Within PET-OMat-S+D3(BJ) (machine-learned potential), Bi2P2Te4I3Br (Cm, monoclinic) is found to have a bulk modulus of 19 GPa.
Within HSEsol, Ag2CaGe (Fm-3m, cubic) is found to have a bulk modulus of 69 GPa.
Within r2SCAN, Ni3Mo8N12 (C2/m) is found to have a bulk modulus of 278 GPa.
Within r2SCAN, FeCo3B4 (Pm, monoclinic) is found to have a bulk modulus of 295 GPa.
Within r2SCAN, YHfB4 (P6/mmm) is found to have a bulk modulus of 207 GPa.
Within r2SCAN+rVV10, K3Pb2NpTe6 (C2/m, monoclinic) is found to have a bulk modulus of 28 GPa.
Au2CdZn3AlGaS8 (P1, triclinic) was studied in r2SCAN, where its bulk modulus equals 58 GPa.
Ba8Sc3Sb5O24 (Pm-3m, cubic) was studied in r2SCAN, where its bulk modulus equals 150 GPa.
ordered In0.25Al0.75P (P-43m, cubic) was studied in r2SCAN, where its bulk modulus equals 84 GPa.
Within r2SCAN, PaCuSi (P63/mmc, hexagonal) is found to have a bulk modulus of 143 GPa.
Sc8C3ON3 (R-3m) was studied in r2SCAN, where its bulk modulus equals 171 GPa.
Within r2SCAN, La3IrAl3Sn2 (P-62m, hexagonal) is found to have a bulk modulus of 73 GPa.
Within r2SCAN+rVV10, Rb2Te2 (Pbam) is found to have a bulk modulus of 17 GPa.
Pr21Fe8C12Bi7 (Fm-3m, cubic) was studied in r2SCAN, where its bulk modulus equals 67 GPa.
Within r2SCAN, YbFeGe (C2/m, monoclinic) is found to have a bulk modulus of 52 GPa.
Within r2SCAN, vuagnatite (CaAlSiO4(OH)) is found to have a bulk modulus of 146 GPa.
Within r2SCAN, lead(II) tellurite (P21/c, monoclinic) is found to have a bulk modulus of 21 GPa.
La2MgPd3Si4 (P-4m2, tetragonal) was studied in r2SCAN, where its bulk modulus equals 111 GPa.
Within r2SCAN, Zr3Ni2PtZn3 (P-62m, hexagonal) is found to have a bulk modulus of 148 GPa.
Within r2SCAN, MgAl2Ge2 (P-3m1, trigonal) is found to have a bulk modulus of 67 GPa.
Mo2Re2H3 (Pbam, orthorhombic) was studied in PBEsol, where its bulk modulus equals 324 GPa.
Within r2SCAN, La3Mg2Pd6 (Im-3m) is found to have a bulk modulus of 73 GPa.
C12H19NO4 (P21, monoclinic) was studied in r2SCAN+rVV10, where its bulk modulus equals 17 GPa.
Ca2Pt2Sn (Immm, orthorhombic) was studied in r2SCAN, where its bulk modulus equals 87 GPa.